hexagonal ThIr<sub>3</sub>B<sub>2</sub> (No. 191) was studied in DFT (r2SCAN), where its compression modulus equals 269 GPa. Within r²SCAN0, La3Si2 (P4/mbm) is found to have an average volume per atom of 28.5 A^3/atom.